| compound | symmetry | case | functional | tensile surface stress averaged over directions [N/m] |
|---|---|---|---|---|
| C17H9Cl2NO3Pb (10-1) surface | P-1, #2 | top layer HCl (out of C2OH2Cl), then H (out of CH2), CH (out of CH2), C2OH (out of C2OH2Cl) and C | r²SCAN+rVV10 | 0.1 |
| Ir2BaB2 (101) surface | I4/mmm, #139 | top layer B, then Ir | r2SCAN | -1.0 |
| α-NaFeO2-type HfSrN2 (10-14) surface | - | top layer N, then SrHf | r2SCAN | 2.3 |
| Y3Se4 | C2/m | (201) surface, ending in Se over Y | r²SCAN+rVV10 | 0.9 |
| ZnBaCl4 (010) surface | Pbcn, #60 | top layer 2 Cl, then Zn | r²SCAN+rVV10 | 0.4 |
| CdHgS2 (100) surface | Pna21, #33 | top layer CdHgS2, then CdHgS2 | r²SCAN+rVV10 | 0.1 |
| MnP-type FeAs | Pnma | (100) surface, ending in half a plane of Fe over As | r2SCAN | 1.1 |
| rock-salt ScSe | Fm-3m | (111) surface, ending in half a plane of Se over Sc | r2SCAN | 1.5 |
| PrLi3Sb2 (10-10) surface | P-3m1, #164 | top layer Li (out of LiSb), then Sb (out of LiSb) and LiPr | r2SCAN | 0.6 |
| SnIrTm (10-10) surface | P-62m, #189 | top layer Tm, then Ir | r2SCAN | 1.7 |
| HfYLa2As4 (111) surface | P2/m, #10 | top layer As, then La2YHfAs2 | r²SCAN+rVV10 | 1.4 |
| ErCoSi | Pnma | (001) surface, ending in Er over Si | r2SCAN | 1.1 |
| NiSc3Si3 (010) surface | C2/m, #12 | top layer NiSc3Si3, then NiSc3Si3 | r2SCAN | 1.2 |
| CrH16C8O2Br2 (011) surface | P-1, #2 | top layer H, then 2 H, C, HC (out of H2C), HC, half a plane of H, C, H, O, H (out of H2C) and Br | r²SCAN+rVV10 | -0.1 |
| Ni3Co (012) surface | Pmmm, #47 | top layer Ni3Co, then Ni3Co | r2SCAN | 2.1 |
| Fe2TmO4 (01-15) surface | R-3m, #166 | top layer Fe, then O, O and Tm | r2SCAN | 1.0 |
| Zr8Co2N | C2/m | (201) surface, ending in 2 Zr over Zr | r2SCAN | 1.1 |
| SrPtIn2 | Cmcm | (001) surface, ending in In over SrPt | r2SCAN | 0.6 |
| ReO2F3 | P21/c | (10-4) surface, ending in OF (out of ReO2F2) over ReOF (out of ReO2F2) and F | r²SCAN+rVV10 | 0.0 |
| ZrMoN2 | Pnma | (100) surface, ending in Zr over N, N and Mo | r2SCAN | 1.3 |
| RuSc3C4 (100) surface | C2/m, #12 | top layer Sc, then 2 C | r2SCAN | 1.6 |
| trigallium heptachloride (100) surface | Pna21, #33 | top layer half a plane of Cl, then Cl | r²SCAN+rVV10 | -0.1 |
| AgNi(SO4)2 | P-1 | (010) surface, ending in O (out of SO) over S (out of SO) and O | r2SCAN | 0.3 |